First-principles data

Formula & Space group & System & Functional & Result \\
\hline
LaCo2BP & I4mm & - & PBEsol+DMFT & largest lasting moment of a d shell in the paramagnet 0.114 μB; largest instantaneous moment of a d shell 1.402 μB \\
Ta₈Co & I4/mmm, #139 & biaxially strained by -2% in the (001) plane & PBEsol+DMFT & largest lasting moment of a d shell in the paramagnet 0.217 μB; largest instantaneous moment of a d shell 1.503 μB; mass enhancement of the quasiparticles 1.056 \\
NbSO & Pm, #6 & - & PBEsol+DMFT & largest lasting moment of a d shell in the paramagnet 0.121 μB; largest instantaneous moment of a d shell 1.592 μB; mass enhancement of the quasiparticles 1.107 \\
TaRh & R-3m & - & PBEsol+DMFT & largest lasting moment of a d shell in the paramagnet 0.099 μB; largest instantaneous moment of a d shell 1.264 μB; mass enhancement of the quasiparticles 1.083 \\
LiLuNiSn & F-43m & - & PBEsol+DMFT & largest lasting moment of a d shell in the paramagnet 0.004 μB; largest instantaneous moment of a d shell 0.982 μB \\
CdCuOS & P4/nmm, #129 & - & PBEsol+DMFT & largest lasting moment of a d shell in the paramagnet 0.729 μB; largest instantaneous moment of a d shell 0.880 μB \\
Ti3Pd5 & P4/mmm & Cd substituting for Ti (next to 9 Pd and 5 Ti), 16.7% Cd & PBEsol+DMFT & largest lasting moment of a d shell in the paramagnet 0.395 μB; largest instantaneous moment of a d shell 1.664 μB \\
TaMn₂Ga & P4/mmm, #123 & +3.6% (001) biaxial strain, out-of-plane dimension fixed & PBEsol+DMFT & largest lasting moment of a d shell in the paramagnet 1.184 μB; largest instantaneous moment of a d shell 2.227 μB; mass enhancement of the quasiparticles 2.580 \\